Compound  Symmetry  Theory  Remark  Result
ordered Cd0.2Mg0.4Zn0.4Se  R3m  hybrid DFT (HSE06)  -  unit cell volume (hexagonal axes, 30 atoms) 766.9 Å³
Sc2Al2As3N  I4/mmm  MACE-MPA-0 (machine-learned potential)  -  unit cell volume 288.4 Å³; number of atoms in the cell 16
LaScHfO5  Pnma  DFT (r2SCAN)  -  cell volume V (32 atoms) 407.0 Å³; volume per atom 12.72 Å³
BaPbP2S6  Pc  r2SCAN+rVV10  -  unit-cell volume (Z = 2) 490.6 Å³
Li2CS3  P63/mcm  DFT-PBE  -  conventional cell volume (Z = 2) 194.8 Å³
CaMn2Pb2  I4/mmm  DFT-PBE  not the ground state  unit-cell volume 254.1 Å³; number of formula units Z 2; volume per atom 25.41 Å³
HfTaGa  Ima2  DFT (r2SCAN)  -  conventional cell volume (Z = 4) 215.7 Å³
La2CoSi  R3m  r2SCAN+rVV10  -  volume of the unit cell (hexagonal axes, Z = 3) 328.5 Å³
PdSiTe  F-43m  hybrid DFT (HSE06)  -  cell volume 252.3 Å³; number of atoms in the cell 12; volume per atom 21.02 Å³
LaCuPdIn  R3m  DFT (r2SCAN)  -  unit cell volume (hexagonal axes) 262.8 Å³; number of atoms in the cell 12
ordered Ba2BO3Br0.5Cl0.5  P3m1  r2SCAN+D3(BJ)-ATM  -  cell volume V (14 atoms) 284.2 Å³
Ag6(TeO6)(O2)  R-3  DFT (r2SCAN)  -  volume of the conventional unit cell (hexagonal axes) 625.1 Å³; number of atoms in the cell 45
RbNaIrBr6  P312  r2SCAN+rVV10  -  conventional cell volume 309.4 Å³; number of atoms in the cell 9
RbLuHf2O6  Pmc21  DFT (r2SCAN)  -  conventional cell volume (Z = 2) 263.6 Å³; volume per atom 13.18 Å³
BiSn5Se6  C2/m  rev-vdW-DF2  -  cell volume V (24 atoms) 663.1 Å³; volume per atom 27.63 Å³
galena (PbS)  Fm-3m  PBE+SOC  -  unit-cell volume (Z = 4) 214.7 Å³
ScZr3Sn2  P-4m2  DFT-PBEsol  -  cell volume 133.8 Å³; number of formula units Z 1
Mn8Co13Ga2C6  Fm-3m  DFT-PBE  -  cell volume 1145 Å³; number of formula units Z 4
diamond-cubic Ge  Fd-3m  vdW-DF2  -  conventional cell volume 211.8 Å³; number of atoms in the cell 8
ordered Hg0.8Zn0.2Se0.4Te0.6  Imm2  PET-OMAD-S (machine-learned potential)  -  unit cell volume (20 atoms) 615.8 Å³; volume per atom 30.79 Å³
Sr2RhAl  R3m  r2SCAN+rVV10  -  cell volume (hexagonal axes, 12 atoms) 393.0 Å³; volume per atom 32.75 Å³
SrAg2SnS3Se  P1  DFT (r2SCAN)  -  cell volume V 198.7 Å³; number of formula units Z 1
Fe3Ni4Ga  I4/mmm  DFT (r2SCAN)  -  unit-cell volume (16 atoms) 182.7 Å³
Al2Se5  I4/m  AM05  -  unit cell volume (14 atoms) 342.2 Å³
LaRhAl4Si2  P4/mmm  MS2  -  volume of the conventional unit cell 143.2 Å³; number of atoms in the cell 8
MgPb2I6  C2/m  r2SCAN+rVV10  -  cell volume V (18 atoms) 723.4 Å³; volume per atom 40.19 Å³
Si2GeSn  Pmm2  DFT (r2SCAN)  -  unit cell volume 96.31 Å³; number of formula units Z 1
InY4Zn2Al  R-3m  PET-OMAD-S (machine-learned potential)  -  unit cell volume (hexagonal axes) 554.1 Å³; number of formula units Z 3; volume per atom 23.09 Å³
Ta2Au2C  P-3m1  DFT (r2SCAN)  -  conventional cell volume (Z = 1) 77.25 Å³
AuAlSi2  C2/m  DFT (r2SCAN)  -  unit cell volume 3022 Å³; number of atoms in the cell 160
Ba3Ho2P4S16  Pbcn  BLYP  -  unit-cell volume (Z = 4) 2781 Å³
rock-salt YSb  -  revPBE+D3  -  unit-cell volume 226.8 Å³; number of atoms in the cell 8